First-principles data

Q: What does r2SCAN+rVV10 give for amorphous In74Ga26 oxide (remark: a learned potential made the glass)?
A: The ⟨Z*⟩ of Ga is 2.94 e, the ⟨Z*⟩ of In is 3.25 e and the ⟨Z*⟩ of O is -2.12 e.

Q: What does r2SCAN+rVV10 give for amorphous As7S73Te20 (remark: a learned potential made the glass)?
A: The ⟨Z*⟩ of As is 1.89 e, the ⟨Z*⟩ of S is -0.56 e and the ⟨Z*⟩ of Te is 1.36 e.

Q: What does r2SCAN+rVV10 give for a-AsSeS (atomic ratio As:Se:S = 33:28:39) (remark: a learned potential made the glass)?
A: The ⟨Z*⟩ of As is 1.75 e, the ⟨Z*⟩ of S is -0.99 e and the ⟨Z*⟩ of Se is -0.72 e.

Task: estimate the r2SCAN+rVV10 result for a-B–Ca–O (29.8 at.% B, 12.8 at.% Ca and 57.4 at.% O) (remark: a learned potential made the glass).
Answer: ⟨Z*⟩ of B 2.18 e, ⟨Z*⟩ of Ca 2.39 e and ⟨Z*⟩ of O -1.66 e